{"formula": "rock-salt barium oxide", "sg": "Fm-3m", "case": "K at the Ba position (KBa)", "xc": "the study of a defect in DD-RSH-CAM (with r²SCAN's lattice and size correction)", "E_C − E_D (DD-RSH-CAM) [eV]": 3.86, "E_A − E_VBM of the defect (DD-RSH-CAM) [eV]": 1.24, "DD-RSH-CAM depth of the defect's deepest level from the nearer band edge [eV]": 1.24}
{"formula": "ordered ZnTe0.5Se0.5", "sg": "I-42d", "case": "H in an interstitial position (H_i)", "xc": "the study of a defect in DD-RSH-CAM (with r²SCAN's lattice and size correction)", "E_C − E_D (DD-RSH-CAM) [eV]": 1.17, "E_A − E_VBM of the defect (DD-RSH-CAM) [eV]": 1.55, "DD-RSH-CAM depth of the defect's deepest level from the nearer band edge [eV]": 1.17, "formation energy of interstitial H⁺ with the Fermi level at the valence band maximum (DD-RSH-CAM, H2 gas reference) [eV]": 0.84}